{"formula": "orthorhombic AuV2S4", "sg": "Imm2, orthorhombic", "xc": "DFT-r2SCAN", "hole effective mass along the c axis [mₑ]": 2.2, "hole effective mass along [100] [mₑ]": 5.8, "hole effective mass along b [mₑ]": 8.9}
{"formula": "rhombohedral ScFeCo2", "sg": "R-3m, rhombohedral", "xc": "DFT-r2SCAN", "formation energy per atom [eV atom⁻¹]": -0.23}